{"compound": "orthorhombic iron manganese boride FeMn3B2", "space_group": "Fmm2, #42", "method": "HISS", "calculated E_gap [eV]": 0.00}
{"compound": "orthorhombic potassium barium bismuth oxide KBa2BiO5", "space_group": "Immm, #71", "system": "biaxially strained by -3% in the (010) plane", "method": "HLE17", "calculated direct band gap [eV]": 2.019}
{"compound": "tetragonal BaZnAsF", "space_group": "P4/nmm, #129", "system": "antisite zinc on the barium sublattice", "method": "r2SCAN with HSE06 band edges", "charge-state transition level (0/-) referenced to the VBM [eV]": 0.83, "charge-state transition level (0/-) under the CBM [eV]": 0.17, "charge-state transition level (-/2-) referenced to the VBM [eV]": 0.93, "charge-state transition level (-/2-) under the CBM [eV]": 0.07}
{"compound": "SrGeTeO6", "space_group": "P312", "system": "interstitial H", "method": "HSE", "charge-state transition level (+/-) referenced to the VBM [eV]": 4.08, "charge-state transition level (+/-) under the CBM [eV]": 1.04}
{"compound": "tetragonal intermetallic La2Ir3PdGa4", "space_group": "P-4m2, #115", "system": "193Ir Mössbauer resonance", "method": "r²SCAN", "mean isomer shift δ with respect to metallic iridium [mm/s]": 0.74}
{"compound": "Mg6NiCrO8", "space_group": "P4/mmm", "method": "r²SCAN", "antiferromagnetic-to-paramagnetic transition temperature [K]": 377, "TMF [K]": 569, "Curie–Weiss temperature [K]": -252, "magnon band width [meV]": 220, "maximum spin-wave velocity [km s⁻¹]": 24, "lowest magnon propagation speed [km s⁻¹]": 17}
{"compound": "TaCoSi", "space_group": "P21/m", "method": "r²SCAN", "g(EF) [per eV per atom]": 0.33}
{"compound": "tetragonal uranium copper nickel phosphide U2CuNiP4", "space_group": "P-4m2, #115", "system": "(1,1) superlattice", "method": "r²SCAN", "remark": "doubtful", "volume per atom [Å³/atom]": 16.6}
{"compound": "Sn3Sb2Te6", "space_group": "R-3m", "method": "r2SCAN+rVV10", "formation energy per atom [eV atom⁻¹]": -0.20}
{"compound": "monoclinic cesium mercury vanadium chloride CsHgVCl6", "space_group": "C2, #5", "method": "r2SCAN+U+rVV10", "effective mass of holes in the a direction [m_0]": 11, "effective mass of holes in the b direction [m_0]": 34}
{"compound": "orthorhombic intermetallic Zr2Zn3Ga3", "space_group": "Pmmm, #47", "method": "r²SCAN", "zirconium 4d density of states at the Fermi energy per eV per zirconium atom": 0.58, "zinc 3d density of states at the Fermi energy per eV per zinc atom": 0.009, "gallium 4s density of states at the Fermi energy per eV per gallium atom": 0.011, "gallium 4p density of states at the Fermi energy per eV per gallium atom": 0.14}
{"compound": "amorphous Ta2O5", "system": "B on Ta's site, mean over sites", "method": "HSE", "remark": "this method failed its lab check; a learned potential made the glass", "charge-state transition level (0/-) referenced to the VBM [eV]": 2.35, "charge-state transition level (0/-) under the CBM [eV]": 2.53, "charge-state transition level (0/2-) referenced to the VBM [eV]": 1.78, "charge-state transition level (0/2-) under the CBM [eV]": 3.10}